DFT results

Hf6C5 (space group C2/m) by a learned potential, at 300 K with vibrations, on a structure that the potential relaxed and DFT didn't -> MLIP atomic volume at 300 K with phonon contributions 13.72 Å3/atom